AlCo₃Hf₂ (space group R3̄m) | AM05 | mean atomic volume 13.6 A^3/atom
KScC₂O₆ (space group R3̄) | r2SCAN | Sc quadrupolar coupling magnitude 4.53 MHz | highest-frequency Sc NQR line 0.970 MHz | principal component of the electric field gradient at the carbon site 3.06 ×10²¹ V/m² | C-site field-gradient asymmetry parameter 0.00 | principal component of the electric field gradient at the oxygen site 12.4 ×10²¹ V/m² | O-site field-gradient asymmetry parameter 0.96
IrTaSi (space group F4̄3m), under biaxial strain of -2.25% in the (001) plane | PBEsol | frequency of the lowest Γ-point optical mode (negative values denote imaginary frequencies) 204.3 cm-1 | average lattice thermal conductivity at 300 K 48.00 W m-1 K-1 | basal-plane (⊥ c) lattice thermal conductivity at T = 300 K 48.10 W m-1 K-1 | lattice thermal conductivity in the c direction at 300 K 47.80 W m-1 K-1 | directionally averaged lattice thermal conductivity at 300 K without isotope scattering 48.65 W m-1 K-1
Al₂CuIr₂CrZr₂ (space group P4̄m2) | r2SCAN | 450 nm reflectance 45 % | 550 nm reflectance 47 % | 633 nm reflectance 48 % | 650 nm reflectance 48 %
NiZr₂Ge (space group P2₁/m) | r2SCAN | optical absorption per unit volume of a small spherical particle in water between 400 and 700 nm 17 μm²/μm³ | optical absorption per unit volume of a small spherical particle in water between 700 and 1350 nm 6.6 μm²/μm³
Sc2GeSe4 (space group Fd-3m) | HSE06 | computed E_g 1.32 eV
Ca4TiN4 (space group P-1) | HSE06 | computed E_g 2.48 eV
AgCu₂Ni₄Co₅ (space group Cm) | MACE-MPA-0 (machine-learned potential) (remark: doubtful: the cells may differ in a second way, such as a distortion that only some of them made, so their differences needn't come from the stated change) | enthalpy of mixing ΔH_mix from the Cm end members Co₅Ni₄Cu₃ and Co₅Ni₄Ag₃ 25.15 meV atom⁻¹
SnCdYb (space group P6̄2m) | r2SCAN with spin–orbit coupling (remark: The undoped crystal's own electrons and holes change the coefficient by 10 μV/K or more up to 10²¹ per cm³ at 300 K, up to 10²¹ at 600 K and up to 10²¹ at 900 K, and the second set's often at heavier doping and lower temperature too. Those values, of which some even have their sign reversed, hang on the overlap, and on giving electrons and holes the same relaxation time. r2SCAN can close a real gap) | 300 K thermoelectric power (TEP) without doping -144 μV/K | 600 K thermoelectric power (TEP) without doping -126 μV/K | 900 K thermoelectric power (TEP) without doping -100 μV/K
Hf₃Ba₄O₁₀ (space group I4/mmm) | r2SCAN | frequency of the highest phonon mode 805 cm-1 | mean vibrational frequency 269 cm-1 | T_D derived from the average phonon frequency 517 K | max. phononic bandgap width 27 cm-1 | ZPVE 50.1 meV atom⁻¹ | isochoric specific heat capacity (298 K) 0.287 J/(g K)
Mg₄S₂I₃Br (space group Cm), at the lattice parameters of Mg₄Se₂I₃Br | HSE06+D3(BJ) | computed E_g^dir 3.461 eV | hole effective mass (harmonic mean over directions) 0.548 m0
Mn5Si (space group Cmmm), at 4 GPa | PET-OMat-S (machine-learned potential) | frequency of the lowest Γ-point optical mode (negative values denote imaginary frequencies) 156.9 cm-1
Bi₃CuGd₅ (space group P6₃/mcm) | r2SCAN+rVV10 | saturation magnetisation μ_0M_s 1.90 T | spin polarisation P(E_F) 64 %
BiNa₂Cs (space group Pmmn), under uniaxial strain of -1.5% in the [010] direction, other dimensions fixed | PBEsol | frequency of the lowest Γ-point optical mode (negative values denote imaginary frequencies) 38.57 cm-1
ZrMn₃Ba₄O₁₂ (space group R3̄m), calculated at 600 K | r2SCAN+U | median free path ℓ of the phonons that carry heat 13 nm | median group velocity of heat-carrying phonons 2.9 km s⁻¹ | κ-weighted median phonon relaxation time 5.2 ps
Mo₃BaO₁₀ (space group P2₁/c), hole carriers | r2SCAN with spin–orbit coupling (remark: The holes are so heavy that they may hop rather than move in bands, which the calculation assumes) | Seebeck coefficient at 600 K and a carrier concentration of 1e+18 cm⁻³ 808 μV/K | Seebeck coefficient at 600 K and a carrier concentration of 1e+19 cm⁻³ 609 μV/K | Seebeck coefficient at 600 K and a carrier concentration of 1e+20 cm⁻³ 411 μV/K | Seebeck coefficient at 600 K and a carrier concentration of 1e+21 cm⁻³ 214 μV/K
Sr7LaBi6Br2 (space group Fm-3m) | r2SCAN+rVV10 | net spin moment 0.00 μB per atom
B3 ZnO | r2SCAN+rVV10 | computed E_g 1.09 eV; vs experiment: band gap = 3.27 eV (zinc blende)
Al₂ZnAg (space group P2/m) | r2SCAN | colour parameter L* 89 | color coordinate a* 4 | CIELAB b* 0.00 | metric chroma C*_ab 4
BaAg2TiSe3S (space group P1) | HSE06 with spin–orbit coupling | 900 K thermoelectric power (TEP) without doping 521 μV/K
NbMo3Co3 (space group P-6m2), -1.5% uniaxial strain along [11-20] | r2SCAN | mean atomic volume 13.3 A^3/atom
AlMg₆Y (space group Amm2) | r2SCAN (remark: elastically unstable) | elastic constant C11 86.1 GPa | elastic constant C12 14.5 GPa | elastic constant C13 27.5 GPa | elastic constant C22 97.0 GPa | elastic constant C23 30.9 GPa | elastic constant C33 67.7 GPa
WGd₃O₆Cl₃ (space group P6₃/m), calculated at 600 K | r2SCAN | phonon frequency below which 50% of the heat is carried 51 cm-1 | phonon frequency below which 90% of the heat is carried 419 cm-1
Cs2IrI2Cl4 (space group I4/mmm) | r2SCAN | energy width of the spin-wave spectrum 132 meV